delafossite CuFeO2 (R-3m) was studied in revTPSS (remark: in its own antiferromagnetic order), where its net magnetic moment per formula unit equals 0.00 μB.

Within r²SCAN, monoclinic La$_3$Fe$_2$Al$_3$ (C2/m, no. 12) is found to have a net magnetic moment per formula unit of 3.65 μB.